Br8 Ga2 Mg1 [C2/m] by r2SCAN+rVV10 → cell volume 673.9 Å³, number of atoms in the cell 22, volume per atom 30.63 Å³
MoPt7 [P-6m2] by SevenNet-l3i5 (machine-learned potential) → cell volume (Z = 1) 125.4 Å³, volume per atom 15.68 Å³
Br2 H1 Lu1 O1 [P1̄] by r2SCAN+D4 → cell volume 229.8 Å³, number of atoms in the cell 10
Li2 O11 P2 V2 [P2₁2₁2] by DFT (r2SCAN) → cell volume (Z = 2) 438.3 Å³, volume per atom 12.89 Å³
Cu2 F8 Mg1 [I422] by DFT (r2SCAN) → cell volume (22 atoms) 249.3 Å³, volume per atom 11.33 Å³
Bi1 O12 Ta2 Tl1 Y2 [P2/c] by DFT (r2SCAN) → cell volume 461.9 Å³, number of formula units Z 2
Mg2PBr [P-6m2] by DFT-PBE → cell volume 103.9 Å³, number of atoms in the cell 4
VSbS3 [Pnma] by r2SCAN+rVV10 → cell volume 411.4 Å³, number of atoms in the cell 20
Cr12 La1 [I4/mmm] by PET-OMat-S (machine-learned potential) → cell volume 348.8 Å³, number of formula units Z 2, volume per atom 13.42 Å³
Y6BS5 [C2/m] by DFT (r2SCAN) → cell volume (Z = 2) 505.2 Å³
PbCdSSe [P63mc] by DFT (LDA) → cell volume 242.1 Å³, number of formula units Z 2
Ag1 Al1 Co1 [I4mm] by DFT (r2SCAN) → cell volume 81.42 Å³, number of formula units Z 2
N4 Nb2 W1 Zr1 [P3m1] by TPSS → cell volume (8 atoms) 87.90 Å³
Br6 Sc1 Sn1 Tl1 [P312] by r2SCAN+rVV10 → cell volume 313.3 Å³, number of formula units Z 1
half-Heusler ScNiSb [F4̄3m] by PET-OMAD-S (machine-learned potential) → cell volume 219.9 Å³, number of formula units Z 4
BaSr4Ca8 [C2/m] by MACE-MPA-0 (machine-learned potential) → cell volume (26 atoms) 1236 Å³
Sr2CdH6 [I4/mmm] by DFT-PBEsol → cell volume (Z = 2) 222.1 Å³
C3 Ta2 V1 [P4/mmm] by r2SCAN+SOC → cell volume (Z = 2) 126.1 Å³, volume per atom 10.51 Å³
Al4 As1 Bi2 Sb1 [P2/m] by DFT-PBEsol → cell volume (8 atoms) 184.0 Å³, volume per atom 22.99 Å³
Al1 Ga1 In2 O6 [R3] by MACE-MPA-0 (machine-learned potential) → cell volume (hexagonal axes) 329.8 Å³, number of atoms in the cell 30, volume per atom 10.99 Å³
Ca3 O7 Ti2 [I4/mmm] by MACE-MPA-0 (machine-learned potential) → cell volume 295.5 Å³, number of atoms in the cell 24
Cd3 Se3 Sn1 Te1 [Fmm2] by DFT-PBEsol → cell volume (32 atoms) 781.6 Å³
Ga6 Mg1 Sn1 [Amm2] by DFT (r2SCAN) → cell volume (Z = 2) 310.1 Å³
C1 Ge1 Si3 Sn5 [Cm] by r2SCAN+SOC → cell volume 497.8 Å³, number of formula units Z 2